Calculated properties

crystal	functional	remark	result
Pd(111)/Ga2O3(100) (β-gallia type)	r2SCAN+rVV10	-	film–substrate separation 2.34 Å
Sn(100)/zircon-structured YVO4(100)	r2SCAN+rVV10	-	film–substrate separation 2.28 Å
Sn(100)/matlockite-structured LaOBr(001)	r2SCAN+rVV10	-	film–substrate separation 3.50 Å
Sb(0001)/rutile-structured SnO2(101)	r2SCAN+rVV10	-	film–substrate separation 2.19 Å
Au(001) on HfO2(111) (baddeleyite structure)	r2SCAN+rVV10	-	film–substrate separation 2.03 Å
NiAl(110)/rhombohedral oxyfluoride-structured YOF(0001)	r2SCAN+rVV10	-	film–substrate separation 2.07 Å
Cu(001) on ZrO2(110) (polar orthorhombic hafnia structure)	r2SCAN+rVV10	-	film–substrate separation 2.08 Å
Sb(0001)/TiO2(001) (anatase type)	r2SCAN+rVV10	-	film–substrate separation 2.69 Å
Al(111)/rock salt-structured NaF(001)	r2SCAN+rVV10	-	film–substrate separation 2.39 Å
Pd(111)/β-YF3-structured YF3(001)	r2SCAN+rVV10	-	film–substrate separation 2.26 Å
Cr(110)/rock salt-structured HfC(110)	r2SCAN+rVV10	-	film–substrate separation 1.58 Å
Ir(111) on La-ended La2SiO5(010) (X1 oxyorthosilicate structure)	r2SCAN+rVV10	-	film–substrate separation 2.26 Å
Sn(100)/B-type pentoxide-structured Ta2O5(100)	r2SCAN+rVV10	-	film–substrate separation 2.57 Å
Ir(111)/SiO2(0001) (quartz type)	r2SCAN+rVV10	-	film–substrate separation 3.31 Å
NiAl(110) on Si3N4(10−10) (α-silicon nitride structure)	r2SCAN+rVV10	-	film–substrate separation 1.94 Å
Cr(110)/Pb-terminated tetragonal perovskite-structured PbTiO3(100)	r2SCAN+rVV10	the interface didn't stay intact	film–substrate separation 1.24 Å
1L MoSe2/TaN(100) interface	r2SCAN+rVV10	-	vertical separation dz at the interface 2.786 Å; contact work function 3.137 eV; vacuum level with the sheet relative to that without it 1.166 eV
Cu(001)/Sr-terminated orthorhombic perovskite-structured SrHfO3(101)	r2SCAN+rVV10	-	film–substrate separation 2.31 Å
CoAl(110)/ZrO2(100) (polar orthorhombic hafnia type)	r2SCAN+rVV10	-	film–substrate separation 1.41 Å
Cd(0001)/SiO2(101) (α-cristobalite type)	r2SCAN+rVV10	-	film–substrate separation 2.92 Å
Bi(0001) on SnO2(100) (rutile structure)	r2SCAN+rVV10	-	film–substrate separation 2.31 Å
TiN(001)/ZrO2(110) (polar orthorhombic hafnia type)	r2SCAN+rVV10	-	film–substrate separation 2.04 Å
V(110)/MnP-structured NiSi(011)	r2SCAN+rVV10	-	film–substrate separation 1.77 Å
Ir(111)/Al-terminated 312 MAX-structured Ti3AlC2(0001)	r2SCAN+rVV10	-	film–substrate separation 1.97 Å
Ag(001)/M′-fergusonite-structured YTaO4(−111)	r2SCAN+rVV10	-	film–substrate separation 2.18 Å
Nb(110)/wurtzite-structured GaN(11−20)	r2SCAN+rVV10	-	film–substrate separation 1.69 Å
Ga(010)/zinc blende-structured BP(110)	r2SCAN+rVV10	-	film–substrate separation 1.86 Å
Ni(111)/ZrO2(−111) (baddeleyite type)	r2SCAN+rVV10	-	film–substrate separation 1.39 Å
NiAl(110) on AlF3(01−12) (rhombohedral trifluoride structure)	r2SCAN+rVV10	-	film–substrate separation 2.04 Å
Ba(110)/paratellurite-structured TeO2(100)	r2SCAN+rVV10	the interface didn't stay intact	film–substrate separation -3.33 Å
Rh(001)/fluorite-structured SrF2(111)	r2SCAN+rVV10	-	film–substrate separation 2.29 Å
Cu3Au(111)/scheelite-structured BaWO4(101)	r2SCAN+rVV10	-	film–substrate separation 2.54 Å